Computed values

Compound & Space group & System & Method & Remark & Result \\
\hline
Ga2Na2GeO6 & C2/m & Mg_Ga defect, at the allowed chemical potentials that minimize its formation energy & r²SCAN with HSE06 band edges & further charges may be stable & defect formation energy at the valence band maximum (q = +1) 2.63 eV; defect formation energy at the valence band maximum (q = 0) 1.65 eV; defect formation energy at the valence band maximum (q = -1) 3.21 eV \\
4H-SiC & P63mc & Sn on C's site, site 2b at 1/3 2/3 0.44, in the growth that favours it most & r²SCAN with HSE06 band edges & - & defect formation energy at the valence band maximum (q = +4) 6.16 eV; defect formation energy at the valence band maximum (q = +3) 5.93 eV; defect formation energy at the valence band maximum (q = +2) 6.21 eV; defect formation energy at the valence band maximum (q = +1) 6.79 eV; defect formation energy at the valence band maximum (q = 0) 7.91 eV; defect formation energy at the valence band maximum (q = -1) 11.43 eV \\
calcium tin fluoride CaSnF6 & R-3 & Sn_Ca defect, at the allowed chemical potentials that minimize its formation energy & r²SCAN with HSE06 band edges & further charges may be stable & defect formation energy at the valence band maximum (q = +2) -8.61 eV; defect formation energy at the valence band maximum (q = +1) -3.97 eV; defect formation energy at the valence band maximum (q = 0) 0.26 eV \\
Ba4Sb6O19 & I23 & Cl_O defect, 2a site, fractional coordinates 0, 0, 0, growth limit where the defect forms most readily & r²SCAN with HSE06 band edges & further charges may be stable & defect formation energy at the valence band maximum (q = +1) -1.92 eV \\